Simulation summary

Q: What does BEEF-vdW give for boron nitride in Fmm2, No. 42 (remark: doubtful: it relaxed to a cell whose proportions differ from the given one's by over 8%)?
A: The lowest zone-center optical phonon frequency (negative if imaginary) is 764.3 cm⁻¹.

Task: estimate the r²SCAN+rVV10 result for BeHfTe in Cmcm, No. 63.
Answer: Be–Be nearest-neighbor distance 2.09 Å, Be–Te nearest-neighbor distance 2.38 Å and Be–Hf nearest-neighbor distance 2.60 Å